Calculations on Mg4Fe6O13 [Fmm2] with r²SCAN yield a total magnetic moment per formula unit of 0.00 μB.